DFT results

[DFT (PBEsol)] Ba2ZrHfO6 (space group Fm-3m): cell volume (40 atoms) = 577.7 Å³
[DFT (r2SCAN)] Fe12 N3 Pd4 (space group Im-3m): cell volume = 443.8 Å³, number of formula units Z = 2